Computed values

Q: What does r2SCAN give for WSi2C3 [Imm2] (+1.5% uniaxial strain parallel to [001])?
A: The lowest optical phonon at the zone centre (negative if imaginary) is 181.7 cm⁻¹.

Q: What does PBEsol give for Ge4Se3Te [Cmmm]?
A: The lowest optical phonon at the zone centre (negative if imaginary) is -85.94 cm⁻¹.

Task: estimate the r2SCAN result for Zn3V2Nb [C2/m] (in the NbV2Al3 lattice).
Answer: lowest optical phonon at the zone centre (negative if imaginary) 131.2 cm⁻¹

Q: What does r²SCAN+D3(BJ)-ATM give for brookite TiO2 [Pbca]?
A: The lowest optical phonon at the zone centre (negative if imaginary) is 125.1 cm⁻¹, the mean electronic relative permittivity is 6.367 and the long-wavelength refractive index (mean over directions) is 2.523.
Experimentally, it has a refractive index of 2.58 (brookite, single crystal, at 589 nm, natural mineral). Experimentally, TiO2 (rutile, P42/mnm) has an electronic permittivity of 7.3 (square of refractive index).